We ran r2SCAN with HSE06 band edges on substitutional nitrogen on the oxygen site (N_O) in Ga2ZnO4 spinel and found that its emission FWHM at 300 K for electron capture in charge state 0 is 0.64 eV.
We ran r2SCAN with HSE06 band edges on antisite aluminum on the tantalum sublattice (Al_Ta) in orthorhombic TaAlO4 [No. 60] (remark: further charges may be stable) and found that its emission FWHM at 300 K for electron capture in charge state -1 is 0.74 eV.
When a scandium self-interstitial (Sc_i) in orthorhombic Sc2SrO4 [No. 62] is calculated with r2SCAN with HSE06 band edges, the photoluminescence linewidth at 300 K for recombination of a valence-band hole with the defect in charge state +2 is 0.66 eV.
When an oxygen monovacancy (V_O) in magnesite (MgCO3) is calculated with r2SCAN with HSE06 band edges, the emission FWHM at 300 K for electron capture in charge state +1 is 1.11 eV.
When a bismuth monovacancy (V_Bi) in orthorhombic Bi2CaBa2 [No. 36] (on the 4a site, fractional coordinates 0, 0.18, 0.74) is calculated with r2SCAN+rVV10 with HSE06 band edges, the emission FWHM at 300 K for electron capture in charge state +2 is 0.26 eV.
When substitutional iron on the niobium site (Fe_Nb) in monoclinic NbGaO4 [No. 12] is calculated with r2SCAN with HSE06 band edges, the photoluminescence linewidth at 300 K for recombination of a valence-band hole with the defect in charge state -2 is 0.62 eV.
When a sulfur monovacancy (V_S) in monoclinic MgPSeS2 [No. 12] is calculated with r2SCAN+rVV10 with HSE06 band edges, the photoluminescence linewidth at 300 K for recombination of a valence-band hole with the defect in charge state -1 is 0.54 eV.
When N vacancy in Ca3PN [Pm-3m] is calculated with r2SCAN with HSE06 band edges (remark: further charges may be stable; The perfect crystal gains by a distortion that a defect or a carrier set off in another calculation, so it is probably unstable at 0 K, and these numbers are for the undistorted form), the photoluminescence linewidth at 300 K for recombination of a valence-band hole with the defect in charge state +1 is 0.37 eV.